Computed values

With r2SCAN meta-GGA, we obtain for Mg3RhBi [Pmma] a field gradient Vzz (Rh) of -10.5 ×10²¹ V/m², a field gradient's asymmetry (Rh) of 0.35, a field gradient Vzz (Bi) of 45.6 ×10²¹ V/m², a field gradient's asymmetry (Bi) of 0.06, a quadrupole coupling size (Bi) of 465 MHz and a highest NQR line (Bi) of 77.5 MHz.

With r2SCAN shifted to the HSE06 gap, we obtain for pyrite-type CdS<sub>2</sub> a refractive index at long wavelengths of 2.52, an electronic permittivity of 6.33, a refractive index at 589 nm of 2.72, an onset of direct absorption at 1 per μm of 2.50 eV, a theoretical onset above band gap of 0.30 eV and an onset of direct absorption at 10 per μm of 2.80 eV.

With HSE06 + spin-orbit coupling, we obtain for electrons in Zn2GeTe4 [I-42m] a highest power factor over relaxation time (with a coefficient of at least 100 microvolt per K, 300 K) of 2.8 ×10¹⁰ W/(m K² s) and a highest power factor over relaxation time (with a coefficient of at least 100 microvolt per K, 600 K) of 16 ×10¹⁰ W/(m K² s).

Calculations on Y<sub>2</sub>ScMg<sub>8</sub> [C2/m, No. 12] with r2SCAN meta-GGA yield an elastic constant (C46) of 5.8 GPa.

With r2SCAN meta-GGA, we obtain for cubic beryllium nitride a bulk modulus of 227 GPa.

With r2SCAN meta-GGA, we obtain for YZrRh [Pnma] a volume of 22.4 Å³ per atom.

Calculations on Ca<sub>2</sub>AlNbO<sub>6</sub> [Fm-3m, No. 225] (lattice parameters set to Sr<sub>2</sub>AlNbO<sub>6</sub> values) with SevenNet-l3i5 (machine-learned potential) yield a shear modulus (Hill average) of 82.33 GPa, a Young's modulus (Hill average) of 208.0 GPa, an elastic constant C11 of 249.9 GPa, an elastic constant C12 of 94.64 GPa, an elastic constant C44 of 85.62 GPa and a Poisson's ratio (Hill average) of 0.263.

With r2SCAN+rVV10, we obtain for Na<sub>2</sub>Cd<sub>3</sub>Br<sub>8</sub> [C2/m, No. 12] a mean on site force constant (Na) of 32 N/m, a mean on site force constant (Cd) of 75 N/m and a mean on site force constant (Br) of 55 N/m.

With DFT (PBEsol), we obtain for IrSnTe [P2<sub>1</sub>/c, No. 14] (-3% biaxial strain parallel to (001)) (remark: doubtful: two programs disagree under PBEsol) an energy relative to the unstrained cell of 34.97 meV/atom.

With r2SCAN + spin-orbit coupling, we obtain for C<sub>11</sub>H<sub>11</sub>FN<sub>2</sub>OS [P-1, No. 2] a valence spin splitting of 0.00 meV, a valence spin splitting coefficient α of 0.00 eV Å, a conduction spin splitting of 0.00 meV and a conduction spin splitting coefficient α of 0.00 eV Å.

Calculations on Sc5IrZn4 [P4/mmm] with r2SCAN meta-GGA yield a resistivity times mean free path along worst axis of 13.8 ×10⁻¹⁶ Ω m².

Calculations on ErMo(CN)8·4H2O [P4/nmm, No. 129] with r2SCAN+rVV10 yield a shear modulus of 16.5 GPa, a Young's modulus of 43.2 GPa, a Poisson ratio of 0.31, a density of 2.18 g/cm³, a hydrostatic bulk modulus of 37.0 GPa and a universal anisotropy index of 2.3.

With DFT (PBEsol), we obtain for Rb2KCl3 [P-3m1] a volume of 33.5 Å³ per atom.

With HSE06 + spin-orbit coupling, we obtain for conduction electrons in AgCu<sub>3</sub>In<sub>4</sub>Te<sub>8</sub> [P1, No. 1] a Seebeck coefficient at 600 K (doping 1e+18 per cm³) of -272 μV/K, a Seebeck coefficient at 600 K (doping 1e+19 per cm³) of -118 μV/K and a Seebeck coefficient at 600 K (doping 1e+20 per cm³) of -90 μV/K.

With r2SCAN meta-GGA, we obtain for Nb<sub>2</sub>V<sub>3</sub>Rh [P6<sub>3</sub>/mmc, No. 194] a unscreened plasma energy of free electrons of 3.01 eV, a least unscreened plasma energy over polarisations of 2.51 eV, a lowest plasmon of 10.10 eV, a sunlight absorbed by an opaque piece of 37 %, a daylight through a 10 nm film of 13 % and a width of hyperbolic range of 0.00 eV.

With r2SCAN+rVV10 with HSE06 band edges, we obtain for Pm-3m CsCl(110) on P3121 BeF2(10-11) a valence offset (film less substrate) of 5.31 eV and a conduction offset (film less substrate) of 0.83 eV.

Calculations on LaH2Cl [R-3m] with RPA@r2SCAN yield an energy of formation of -1.33 eV per atom.

Calculations on NaZrPO<sub>5</sub> [C2/c, No. 15] (+2.4% biaxial strain parallel to (001)) with r2SCAN meta-GGA yield a median energy of the optical transitions of 10.33 eV, an energy relative to the unstrained cell of 6.993 meV/atom and a mean in-plane stress, positive in tension of 3.809 GPa.

With r2SCAN meta-GGA, we obtain for ScZr<sub>2</sub>Ir<sub>3</sub> [P4/mmm, No. 123] an interband ε2 (3 eV) of 13 and an interband ε2 (5 eV) of 13.

Calculations on Ca<sub>2</sub>LuSbO<sub>6</sub> [R-3, No. 148] with r2SCAN meta-GGA yield an elastic constant (C15) of -8.2 GPa.

With rVV10, we obtain for a two-dimensional (2D) nanosheet of Bi<sub>5</sub>SbSe<sub>3</sub>Te<sub>6</sub> [Cm, No. 8] (number of layers: 1) a cleavage energy of 0.40 J/m².

Calculations on Zn3MnSe4 [P-43m] with r2SCAN meta-GGA yield a rms displacement along one axis at 298 K (Zn) of 0.122 Å, a rms displacement along one axis at 298 K (Mn) of 0.106 Å and a rms displacement along one axis at 298 K (Se) of 0.107 Å.

With r2SCAN+rVV10, we obtain for a-HfO<sub>2</sub>–Nb<sub>2</sub>O<sub>5</sub> (97.4 mol% HfO<sub>2</sub>, 2.6 mol% Nb<sub>2</sub>O<sub>5</sub>) (remark: a learned potential made the glass) a density of 9.38 g/cm³.

Calculations on Zr2GeSiSe2 [P-4m2] with r2SCAN meta-GGA yield a states at the Fermi level per eV per atom of its element (Zr 4d) of 0.19, a states at the Fermi level per eV per atom of its element (Ge 4s) of 0.008, a states at the Fermi level per eV per atom of its element (Ge 4p) of 0.039, a states at the Fermi level per eV per atom of its element (Si 3p) of 0.044 and a states at the Fermi level per eV per atom of its element (Se 4p) of 0.033.